Simulation summary

compound & space group & theory & unscreened plasma frequency [eV] & √⟨v_F²⟩ [×10⁵ m/s] & ρλ [×10⁻¹⁶ Ω m²] & minimum plasma frequency [eV] & ħω_p (max) [eV] & figure of merit ρλ along the optimal transport axis [×10⁻¹⁶ Ω m²] \\
\hline
CeNiAsO & P4/nmm, #129 & r²SCAN & 2.30 & 1.93 & 20.0 & 0.92 & 2.74 & 14.6 \\
La2Pd6As3 & P-62m, #189 & r²SCAN & 2.56 & 3.78 & 30.0 & 2.47 & 2.73 & 24.6 \\
CoRuS4 & P21/c, #14 & r²SCAN & 0.84 & 2.47 & 184 & 0.65 & 0.93 & 151 \\
Sr2Au3Ga6 & P-62m, #189 & r²SCAN & 3.91 & 5.77 & 20.1 & 3.46 & 4.68 & 13.0 \\
Ag3AuZn2 & C2/m, #12 & r²SCAN & 7.22 & 10.9 & 10.7 & 6.35 & 8.08 & 8.84 \\
La6As3P2S & C2/m, #12 & r2SCAN+rVV10 & 2.85 & 6.50 & 39.7 & 2.73 & 2.93 & 37.3 \\
CaScIn & P63/mmc, #194 & r²SCAN & 1.68 & 4.31 & 76.4 & 1.67 & 1.70 & 72.8 \\
HoCo2In & Pmma, #51 & r²SCAN & 2.69 & 3.08 & 22.6 & 1.22 & 3.59 & 14.1 \\
Ba2ZnAl5 & Cmcm, #63 & r²SCAN & 2.65 & 3.89 & 29.4 & 2.21 & 2.95 & 24.2 \\
Ni2Te3 & R-3c & r²SCAN & 4.06 & 4.87 & 15.7 & 3.88 & 4.39 & 14.5 \\
AlZr4N3 & P63/mmc, #194 & r²SCAN & 2.55 & 3.66 & 29.8 & 2.53 & 2.59 & 29.5 \\
Sc4BBr2Cl3 & C2/m & r²SCAN & 2.08 & 3.00 & 36.8 & 0.63 & 3.40 & 13.9 \\
NaYbSe2 & P63/mmc, #194 & r2SCAN+rVV10 & 1.33 & 1.42 & 58.2 & 0.59 & 1.58 & 43.5 \\
Ag4Zn5Ga2 & P2/m & r²SCAN & 6.08 & 9.93 & 14.3 & 5.96 & 6.27 & 13.7 \\
Zr2Rh3Zn & P-3m1, #164 & r²SCAN & 3.60 & 3.44 & 14.2 & 3.50 & 3.65 & 14.0 \\
HfIr6Zn5 & Cmmm, #65 & r²SCAN & 5.65 & 6.84 & 11.1 & 5.29 & 6.13 & 9.85 \\
Y2MgTe3 & R-3c & r2SCAN+rVV10 & 2.82 & 4.90 & 31.3 & 2.64 & 3.15 & 25.9 \\
La2CuSn3 & Fmmm & r²SCAN & 2.45 & 4.05 & 35.9 & 2.20 & 2.75 & 30.6 \\
LaZrSe3 & Cmcm & r2SCAN+rVV10 & 2.57 & 4.46 & 35.1 & 1.17 & 3.65 & 18.4 \\
Ca3Au5Zn6 & Pmmn & r²SCAN & 4.64 & 6.53 & 16.1 & 3.40 & 5.65 & 11.0 \\
MgNi14Cu & Amm2, #38 & r²SCAN & 5.21 & 3.35 & 8.19 & 4.84 & 5.54 & 6.92 \\
Ba2PtGaN & P21/m, #11 & r2SCAN+rVV10 & 2.50 & 4.86 & 42.6 & 0.92 & 4.02 & 17.9 \\
Y4Ga3Si & Pmm2, #25 & r²SCAN & 2.89 & 3.84 & 24.3 & 2.01 & 3.91 & 13.9 \\
MnAu8Al2 & P-1, #2 & r²SCAN & 5.49 & 8.79 & 15.5 & 5.04 & 5.78 & 13.9 \\
La3PtCu & P-1, #2 & r²SCAN & 2.09 & 2.57 & 31.0 & 1.68 & 2.38 & 24.9 \\